According to r2SCAN, Sr2IrPd3Ge4 (P-4m2) has a cell volume of 194.4 Å³ and a number of formula units Z of 1.
At the r2SCAN+SOC level, tetragonal intermetallic Sc6InAgZn4 (I4/mmm, No. 139) shows a cell volume (Z = 2) of 465.0 Å³ and a volume per atom of 19.37 Å³.